NiNCl2 (C2/m) was studied in r²SCAN+U+rVV10, where its net moment equals 0.5 μB per atom.
Within PBEsol+SOC, CuAcTeO$_6$ (P312) (+2.4% shear strain between [11-20] and [0001]) is found to have a net moment of 0.2 μB per atom.
Within r2SCAN, Sr3Fe2RuO9 (P-3m1) is found to have a net moment of 0.0 μB per atom.
Mg4Mn3Ga3 (Pmna) was studied in r2SCAN, where its net moment equals 0.0 μB per atom.
FeF$_3$ (P4$_3$32) was studied in r²SCAN+U, where its net moment equals 0.0 μB per atom.
Al$_6$Ni$_6$Hf (Immm) was studied in r2SCAN, where its net moment equals 0.1 μB per atom.
AuRhNbTi (P4mm) was studied in r2SCAN, where its net moment equals 0.2 μB per atom.
VScO$_3$ (R3c) was studied in BLYP, where its net moment equals 0.4 μB per atom.
Co3NiPt4 (I4/mmm) was studied in r2SCAN, where its net moment equals 1.1 μB per atom.
CuSc$_2$GeO$_5$ (P3m1) was studied in LDA+U, where its net moment equals 0.0 μB per atom.
Within r²SCAN+U+rVV10, PuCo$_2$Br$_8$ (C2/m) is found to have a net moment of 0.0 μB per atom.
Within r²SCAN+rVV10, PO$_2$F (P2$_1$) is found to have a net moment of 0.0 μB per atom.
InFeMn$_6$O$_2$ (Fm$\bar{3}$m) was studied in LDA (VWN), where its net moment equals 2.2 μB per atom.
Sr3Si4 (Immm) was studied in r2SCAN, where its net moment equals 0.0 μB per atom.
Within HSE06, FeZnSn2O6 (R3) is found to have a net moment of 0.4 μB per atom.
Ir$_3$WSi$_4$ (Pm) was studied in r2SCAN, where its net moment equals 0.0 μB per atom.